[DFT (r2SCAN)] beryllium gallium nitride BeGa2N2 (Cm, #8): unit cell volume (Z = 2) = 112.6 Å³